DFT results

Task: estimate the r²SCAN result for Ge$_3$(BO$_3$)$_4$ (I$\bar{4}$3d).
Answer: magnetic moment 0.00 μB/formula unit

Q: What does PBE give for antifluorite diiridium phosphide?
A: The magnetic moment is 0.00 μB per formula unit.

Q: What does r²SCAN give for AlNbN$_2$ (P6$_3$/mmc)?
A: The total spin moment per formula unit is 0.00 μB.

Q: What does r²SCAN+rVV10 give for La$_3$IrC$_4$ (C2/m)?
A: The net magnetisation per formula unit is 0.00 Bohr magnetons.

Task: estimate the r²SCAN result for LiIrZnH$_6$ (F$\bar{4}$3m).
Answer: M$_{tot}$ 0.00 μB per formula unit

Task: estimate the optB86b-vdW result for ZrOTe (P4/nmm).
Answer: total magnetic moment 0.00 μB per formula unit

Q: What does PBE give for InAl$_3$O$_6$ (R32)?
A: The magnetic moment is 0.00 μB per formula unit.

Task: estimate the LDA result for Mn$_3$Co$_3$AsP$_2$ (P$\bar{6}$2m) (remark: another spin order may be lower).
Answer: magnetic moment 8.86 μB per formula unit